Calculated properties

formula  space group  system  method  remark  result
cobalt iridium sulfide (CoIrS4)  P21/c  -  r2SCAN  -  hull distance 20 meV per atom; cohesive energy of the solid 4.41 eV/atom; density of states at the Fermi level 0.10 per eV per atom; Sommerfeld parameter γ from the bare DOS at E_F 1.44 mJ/(mol K²); volumetric mass density 7.02 g/cm^3; SOC-corrected formation energy -0.466 eV/atom
filled skutterudite BaRu4P12  -  -  r2SCAN  -  hull distance 32 meV per atom; cohesive energy of the solid 4.66 eV/atom; density of states at the Fermi level 0.21 per eV per atom; Sommerfeld parameter γ from the bare DOS at E_F 8.5 mJ/(mol K²); volumetric mass density 5.65 g/cm^3
Tb2Ni2Sn  Immm  -  r2SCAN  4f levels left out  hull distance 12 meV per atom; density of states at the Fermi level 0.63 per eV per atom; Sommerfeld parameter γ from the bare DOS at E_F 7.45 mJ/(mol K²); volumetric mass density 9.29 g/cm^3; SOC-corrected formation energy -0.603 eV/atom
scandium carbide (Sc4C5)  Pbam  -  r2SCAN  -  hull distance 19 meV per atom; cohesive energy of the solid 6.57 eV/atom; density of states at the Fermi level 0.31 per eV per atom; Sommerfeld parameter γ from the bare DOS at E_F 6.48 mJ/(mol K²); volumetric mass density 3.45 g/cm^3
Ba6Sb2NSe  P21/c  -  r2SCAN+rVV10  -  hull distance 100 meV per atom; cohesive energy of the solid 3.93 eV/atom; density of states at the Fermi level 0.38 per eV per atom; Sommerfeld parameter γ from the bare DOS at E_F 8.9 mJ/(mol K²); volumetric mass density 5.09 g/cm^3; SOC-corrected formation energy -1.284 eV/atom
intermetallic RuRhIn2  P4/mmm  -  r2SCAN  -  hull distance 56 meV per atom; cohesive energy of the solid 4.42 eV/atom; density of states at the Fermi level 0.38 per eV per atom; Sommerfeld parameter γ from the bare DOS at E_F 3.56 mJ/(mol K²); volumetric mass density 10.98 g/cm^3
Ti2Ta3B6  Cmmm  -  PBEsol+DMFT at 600 K with a fixed double counting  -  share of the density of states projected onto magnetic ions at the poorer gap edge in dynamical mean-field theory (0 if there is no gap or a wide band sets it) 0.00 %; electronic heat capacity coefficient by DMFT 5.16 mJ/(mol K²)
hafnium niobium carbide (HfNb3C4)  Pm-3m  -  r2SCAN, harmonic, at constant volume  -  harmonic heat capacity at 298 K by r2SCAN 148.8 J/(mol K)
intermetallic Ni2Cu(0 0 1) surface  C2/c  d_slab = 8.1 Å  PBEsol+DMFT  -  Sommerfeld coefficient γ 55.92 mJ/(mol K²)
Cu2CdGeSe2S2  Fmm2  -  r2SCAN  -  vibrational entropy at 50 K 41.6 J/(mol K); vibrational entropy at 100 K 107.2 J/(mol K); vibrational entropy at 200 K 212.0 J/(mol K); vibrational entropy at 298 K 284.0 J/(mol K); vibrational entropy at 600 K 417.6 J/(mol K); vibrational entropy at 1000 K 518.4 J/(mol K)
zirconium titanium nitride (ZrTi2N3)  I4/mmm  uniaxial strain ∥ [110]: -2.25%  PBEsol+DMFT  -  Sommerfeld coefficient γ 6.420 mJ/(mol K²)
intermetallic CrRu6Al5  Cmmm  -  r2SCAN  -  hull distance 2 meV per atom; cohesive energy of the solid 5.54 eV/atom; density of states at the Fermi level 0.55 per eV per atom; Sommerfeld parameter γ from the bare DOS at E_F 15.6 mJ/(mol K²); volumetric mass density 8.35 g/cm^3